First-principles data

formula & symmetry & functional & remark & specific surface energy [J/m^2] \\
\hline
(20-21)-oriented Na3Sr3GaP4 surface & No. 186 & r2SCAN+rVV10 & may be polar & 0.78 \\